Calculated properties

formula, space group, functional, remark, result
Ba2Pd3ZnSb4, P-4m2, r2SCAN+rVV10, -, unit-cell volume 243.9 Å³; number of atoms in the cell 10; volume per atom 24.39 Å³
LiSbS2, R-3m, PBEsol, -, "unit-cell volume (hexagonal axes, Z = 3) 237.4 Å³; volume per atom 19.78 Å³"
CrMn₂B₆, Immm, r²SCAN, -, unit-cell volume 131.9 Å³; number of atoms in the cell 18
SnCdSe₂, R-3m, revPBE, -, "unit-cell volume (hexagonal axes, Z = 3) 321.9 Å³; volume per atom 26.83 Å³"
MnCo, Pm-3m, PBEsol, -, unit-cell volume (2 atoms) 22.15 Å³
KLaPt₄, P6₃mc, r2SCAN+rVV10, -, unit-cell volume (12 atoms) 234.0 Å³; volume per atom 19.50 Å³
MnNiO₂, Cmmm, HSE06, doubtful, unit-cell volume 161.1 Å³; number of formula units Z 4
CsKAsF₆, P3m1, r²SCAN, -, unit-cell volume (9 atoms) 156.4 Å³
B5N2P2Sb, R3m, r²SCAN, -, unit-cell volume (hexagonal axes) 315.7 Å³; number of atoms in the cell 30; volume per atom 10.52 Å³
Ta₃MoSi₂, Cmmm, r²SCAN, -, unit-cell volume 189.8 Å³; number of formula units Z 2
CsLiCrO₄, F-43m, AM05, -, unit-cell volume 552.8 Å³; number of atoms in the cell 28
SrPb2TeSe2, Imm2, PBEsol, -, unit-cell volume 369.6 Å³; number of formula units Z 2
MgRh6Pd, C2/m, PBEsol, -, unit-cell volume (Z = 2) 223.3 Å³
NaSbTeSe, Pm, HSE06+D3, -, unit-cell volume (Z = 1) 111.3 Å³
CdSb6S8I4, P-1, r2SCAN+rVV10, -, unit-cell volume 546.2 Å³; number of atoms in the cell 19; volume per atom 28.75 Å³
Ni₈AgAu, P2/m, r²SCAN, -, unit-cell volume 121.2 Å³; number of formula units Z 1
MnIn₈V₇O₃₂, Fmm2, r²SCAN, -, unit-cell volume 2594 Å³; number of formula units Z 4; volume per atom 13.51 Å³
Sc₂ZrAs₂S₂, Pmmm, SevenNet-l3i5 (machine-learned potential), -, unit-cell volume (7 atoms) 151.0 Å³; volume per atom 21.57 Å³
BaPtAgSb₂, P4/nmm, r2SCAN+rVV10, -, unit-cell volume 252.2 Å³; number of atoms in the cell 10; volume per atom 25.22 Å³
BaPt₅, P6/mmm, WC, -, unit-cell volume 114.8 Å³; number of atoms in the cell 6
Ir₅InAl₄, P4/mmm, PET-OMAD-S (machine-learned potential), -, unit-cell volume 140.3 Å³; number of formula units Z 1
Au₇Si, Fm-3m, WC, -, unit-cell volume (32 atoms) 550.7 Å³
Cs₅GeSbAs₂, Pnma, HSE06, -, unit-cell volume 1523 Å³; number of atoms in the cell 36; volume per atom 42.31 Å³
Zr4NbN5, R-3m, r²SCAN, -, unit-cell volume (hexagonal axes) 353.5 Å³; number of atoms in the cell 30; volume per atom 11.78 Å³
TaTiCN, P-6m2, PBEsol, -, unit-cell volume 84.17 Å³; number of formula units Z 2
In6P2As3Sb, P-4m2, r²SCAN, -, unit-cell volume (Z = 1) 342.9 Å³
Ta4InGaC2, P-6m2, r²SCAN, -, unit-cell volume (8 atoms) 118.6 Å³
NiCd, Fd-3m, r²SCAN, -, unit-cell volume 1462 Å³; number of formula units Z 48
body-centered cubic Rb, -, optB88-vdW, -, unit-cell volume (2 atoms) 169.6 Å³; volume per atom 84.79 Å³
IrCoNiSi₆, P3m1, PBEsol, -, unit-cell volume 121.9 Å³; number of atoms in the cell 9
SiSb, P-6m2, PBEsol, -, unit-cell volume (Z = 1) 42.51 Å³; volume per atom 21.25 Å³
beta-GaS, P63/mmc, HSE06+D3, -, unit-cell volume 175.7 Å³; number of atoms in the cell 8